We ran DFT (r2SCAN) on Cr2Ni9Ge [P4/mmm] and found that its colour CIELAB (L*) is 85, its colour CIELAB (a*) is -1, its colour CIELAB (b*) is 4 and its colour CIELAB (C*) is 4. We ran DFT (r2SCAN) on RbK(OH)2 [I4/m] and found that its formation energy is -1.40 eV/atom.